DFT results

crystal & symmetry & theory & result \\
\hline
NiZnAs & F-43m, no. 216 & r2SCAN+rVV10 & magnetic moment per formula unit 0.00 μB \\
Bi3Sb4 & R-3m & r2SCAN+D4 & total magnetic moment per formula unit 0.00 μ_B \\
Ti2Mn3Ga & P63/mmc, no. 194 & DFT (PBEsol) & magnetic moment 0.00 μB per formula unit \\
Mn2Co4GaAl & P4/mmm, no. 123 & DFT (r2SCAN) & magnetic moment 8.55 μB/formula unit \\